Simulation summary

Th2N2Te (I4/mmm), temperature: 600 K by r2SCAN meta-GGA => cubic forces at classical thermal displacements percent of harmonic 17, four phonon percent of heat carrying phonons scattering 21, tunnelling percent of conductivity 3